Calculated properties

tetragonal Mn$_{2}$VTi$_{3}$C (P4/mmm) | r2SCAN meta-GGA (remark: the magnetic order is undecided) | maximum local moment m$_{max}$: 2.74 μB | magnetization: 0.09 T | magnitude of the spin polarisation of the Fermi-level density of states: 9 %
glassy Si$_{21.1}$Al$_{14.7}$O$_{64.2}$ | r²SCAN+rVV10 (remark: a learned potential made the glass) | electronic dielectric constant: 2.28 | static dielectric constant: 4.93
rhombohedral AcSrAsSe (R3m) | r²SCAN+rVV10 | electron DOS effective mass: 0.93 mₑ | N$_{c}$ at 300 K: 2.2e+19 per cm³ | splitting between the lowest and second-lowest conduction bands: 2.51 eV | hole effective mass m$_{h}$*: 0.87 mₑ | m*$_{DOS}$,h: 1.4 mₑ | effective DOS N$_{v}$ (T = 300 K): 4.2e+19 per cm³
L12 Cu$_{3}$Au, In-for-Cu substitution (InCu), In doping level: 16.7% | SG4 | electronic density of states near the Fermi level (within about 0.4 eV): 0.297 states/eV per atom